{"compound": "AlIn₃P₄", "space_group": "P4̄3m", "system": "phosphorus on the indium site", "method": "r2SCAN with HSE06 band edges", "unpaired electrons (charge +2)": 0.00, "unpaired electrons (charge +1)": 1, "unpaired electrons (charge 0)": 0.00, "unpaired electrons (charge -1)": 1}
{"compound": "Sn(100) on top of Ta₃N₅(110)", "method": "r2SCAN+rVV10", "remark": "this method failed its lab check", "work of separation [J/m²]": 0.98, "work of adhesion (at most twice the metal's surface energy) [J/m²]": 0.98, "contact angle [degrees]": 50}